crystal, space group, system, method, hole mobility calculated with full matrix elements [cm²/(V s)]
orthorhombic LiAl3GeSb2, Imm2, carriers: holes, "full matrix elements in PBEsol, on HSE06's bands", 890